Simulation summary

1. BaH₂O₁₀V₂Zn₃ (space group R3̄m): DFT-r2SCAN electron effective mass mn* (density of states) 6.7 m₀, conduction band effective density of states Nc at room temperature 4.4e+20 cm^-3, energy offset of the second conduction band from the first 0.16 eV, hole eff. mass 2.7 m₀, effective hole mass for density of states calculations 4.9 m₀, 300 K effective density of valence-band states NV 2.8e+20 cm^-3
2. HgSeTe₃Zn₃ (space group Pmm2): DFT (LDA) min. optical phonon freq. at Γ (imag. as negative) 27.72 cm⁻¹
3. FeVAsO6 (space group P42nm): r2SCAN+U number of 4p electrons per arsenic atom in filled states 1.1, occupied As 4p band center relative to the valence band maximum -6.28 eV, number of 2p electrons per oxygen atom in filled states 5.0, occupied O 2p band center relative to the valence band maximum -3.38 eV
4. Ag₂Ba₂SeTe₂ (space group C2/m): OFR2 volume 32.6 A^3/atom
5. zirconium tin oxide (Zr₃SnO₈) (space group Immm): DFT-HSE06 calculated bandgap energy 4.25 eV
6. tin oxide (SnO), O-vacancy-assisted migration of O-site N, tetragonal, charge state +1: DFT-r2SCAN (remark: this method missed its lab check) Em in the (0 0 1) plane 1.16 eV
7. stannite Cu₂HgSiTe₄ (space group I4̄2m), ε_[100] = +1.6%, uniaxial: DFT-PBEsol min. optical phonon freq. at Γ (imag. as negative) 35.52 cm⁻¹
8. tetragonal Er₂Ge₂O₇: DFT-r2SCAN 11 component of the elastic stiffness tensor in Voigt notation 282 GPa, 12 component of the elastic stiffness tensor in Voigt notation 95.4 GPa, 13 component of the elastic stiffness tensor in Voigt notation 89.2 GPa, 33 component of the elastic stiffness tensor in Voigt notation 297 GPa, 44 component of the elastic stiffness tensor in Voigt notation 47.9 GPa, 66 component of the elastic stiffness tensor in Voigt notation 59.3 GPa